Rb2U2O7 (space group P21/c) by r2SCAN shifted to the HSE06 gap + spin-orbit coupling → direct absorption edge (α = 1 μm⁻¹) 3.47 eV, theoretical E_onset − Eg 0.34 eV, direct absorption edge (α = 10 μm⁻¹) 4.07 eV, coefficient of direct absorption for 589 nm light 0.00 per μm, ideal PCE at 0.5 μm absorber thickness (direct transitions only) 1.6 %
CrO2F2 (space group P21/c) by r2SCAN+rVV10 shifted to the HSE06 gap → direct absorption edge (α = 1 μm⁻¹) 4.25 eV, theoretical E_onset − Eg 0.03 eV, direct absorption edge (α = 10 μm⁻¹) 4.40 eV, coefficient of direct absorption for 589 nm light 0.00 per μm, ideal PCE at 0.5 μm absorber thickness (direct transitions only) 0.0 %
C12H10N2S2Sn (space group P-1) by r2SCAN+rVV10 shifted to the HSE06 gap → direct absorption edge (α = 1 μm⁻¹) 2.81 eV, theoretical E_onset − Eg 0.07 eV, direct absorption edge (α = 10 μm⁻¹) 2.92 eV, coefficient of direct absorption for 589 nm light 0.00 per μm, ideal PCE at 0.5 μm absorber thickness (direct transitions only) 6.5 %
BaTc2O8 (space group C2/m) by r2SCAN shifted to the HSE06 gap → direct absorption edge (α = 1 μm⁻¹) 4.72 eV, theoretical E_onset − Eg 0.14 eV, direct absorption edge (α = 10 μm⁻¹) 4.78 eV, coefficient of direct absorption for 589 nm light 0.00 per μm, ideal PCE at 0.5 μm absorber thickness (direct transitions only) 0.0 %
Cs3Rb2H5 (space group C2/m) by r2SCAN+rVV10 shifted to the HSE06 gap → direct absorption edge (α = 1 μm⁻¹) 3.36 eV, theoretical E_onset − Eg 0.11 eV, direct absorption edge (α = 10 μm⁻¹) 3.82 eV, coefficient of direct absorption for 589 nm light 0.00 per μm, ideal PCE at 0.5 μm absorber thickness (direct transitions only) 1.8 %
Ni2(O3)(SO4) (space group Pmn21) by r2SCAN+U shifted to the HSE06 gap → direct absorption edge (α = 1 μm⁻¹) 4.22 eV, theoretical E_onset − Eg 0.17 eV, direct absorption edge (α = 10 μm⁻¹) 4.23 eV, coefficient of direct absorption for 589 nm light 0.00 per μm, ideal PCE at 0.5 μm absorber thickness (direct transitions only) 0.0 %
ErMoO4F (space group P21/c) by r2SCAN shifted to the HSE06 gap (remark: 4f levels left out) → direct absorption edge (α = 1 μm⁻¹) 5.37 eV, theoretical E_onset − Eg 0.13 eV, direct absorption edge (α = 10 μm⁻¹) 5.43 eV, coefficient of direct absorption for 589 nm light 0.00 per μm, ideal PCE at 0.5 μm absorber thickness (direct transitions only) 0.0 %
Rb2Y2HfS6 (space group C2/m) by r2SCAN+rVV10 shifted to the HSE06 gap → direct absorption edge (α = 1 μm⁻¹) 3.70 eV, theoretical E_onset − Eg 0.70 eV, direct absorption edge (α = 10 μm⁻¹) 3.89 eV, coefficient of direct absorption for 589 nm light 0.00 per μm, ideal PCE at 0.5 μm absorber thickness (direct transitions only) 0.5 %
Rb3MnIn3Br8 (space group R-3m) by r2SCAN+U+rVV10 shifted to the HSE06 gap → direct absorption edge (α = 1 μm⁻¹) 3.85 eV, theoretical E_onset − Eg 0.43 eV, direct absorption edge (α = 10 μm⁻¹) 4.25 eV, coefficient of direct absorption for 589 nm light 0.00 per μm, ideal PCE at 0.5 μm absorber thickness (direct transitions only) 0.2 %
Bi2O3 (space group Pm) by r2SCAN shifted to the HSE06 gap → direct absorption edge (α = 1 μm⁻¹) 3.27 eV, theoretical E_onset − Eg 0.49 eV, direct absorption edge (α = 10 μm⁻¹) 3.62 eV, coefficient of direct absorption for 589 nm light 0.00 per μm, ideal PCE at 0.5 μm absorber thickness (direct transitions only) 2.0 %
AgAl2OCl5 (space group Pbca) by r2SCAN shifted to the HSE06 gap → direct absorption edge (α = 1 μm⁻¹) 5.67 eV, theoretical E_onset − Eg 0.69 eV, direct absorption edge (α = 10 μm⁻¹) 6.72 eV, coefficient of direct absorption for 589 nm light 0.00 per μm, ideal PCE at 0.5 μm absorber thickness (direct transitions only) 0.0 %
KNa2Ag3Cl6 (space group C2/m) by r2SCAN+rVV10 shifted to the HSE06 gap → direct absorption edge (α = 1 μm⁻¹) 4.80 eV, theoretical E_onset − Eg 0.86 eV, direct absorption edge (α = 10 μm⁻¹) 5.90 eV, coefficient of direct absorption for 589 nm light 0.00 per μm, ideal PCE at 0.5 μm absorber thickness (direct transitions only) 0.0 %